Formula; Space group; Functional; Remark; Result
CaSbO(AsO4); P212121; r2SCAN meta-GGA; -; "As 4p orbital occupancy per atom 1.2; barycentre of the filled part of the As 4p band referenced to the valence band edge Ev -5.34 eV; O 2p orbital occupancy per atom 5.0; barycentre of the filled part of the O 2p band referenced to the valence band edge Ev -2.85 eV"
C10H6O4; P21/c; r2SCAN+rVV10; -; "C 2p orbital occupancy per atom 2.5; barycentre of the filled part of the C 2p band referenced to the valence band edge Ev -5.51 eV; H 1s orbital occupancy per atom 0.7; barycentre of the filled part of the H 1s band referenced to the valence band edge Ev -6.83 eV; O 2p orbital occupancy per atom 4.3; barycentre of the filled part of the O 2p band referenced to the valence band edge Ev -4.78 eV"
CsHg; P-1; optB88-vdW; -; formation enthalpy -0.28 eV per atom
AcFeN2; P3121; r2SCAN with spin–orbit coupling; -; "orbital moment per Fe atom (M ∥ c) 0.024 μ_B; local orbital moment on Fe for spin quantisation along the a axis 0.025 μ_B"
CrCoPt₂; #123; DFT (PBEsol); -; "spin-resolved e-ph coupling parameter λ (minority spin) 0.037; transport e-ph coupling strength of minority-spin electrons 0.039"
TlPO4·H2O; P-1; r2SCAN with spin–orbit coupling; -; "energy separation of the spin-split valence bands 0.00 meV; VB spin-splitting coefficient α 0.00 eV Å; conduction-band spin splitting 0.00 meV; linear spin-splitting coefficient of the conduction band 0.00 eV Å"
46Bi₂O₃-35TiO₂-19GeO₂ glass (mol%); -; r2SCAN+rVV10; a learned potential made the glass; "density ρ 7.164 g/cm^3; tensile modulus 60.327 GPa; average number of nearest neighbors per cation 5.289; average bond length 2.165 angstrom; formation energy per atom -1.919 eV per atom"
Ge₈Se₂TeS₅; #8; DFT (PBEsol); doubtful: the gap is so narrow that the bands may be inverted; mh* (harmonic average over directions) 0.221 mₑ